First-principles data

Formula, Space group, Method, Result
LuTi₃Nb₂Mn₁₂, No. 8, r2SCAN meta-GGA, volume of the unit cell (Z = 2) 541.1 Å³
KY₂SbTe₂, No. 164, r²SCAN+rVV10, volume of the unit cell (Z = 1) 198.5 Å³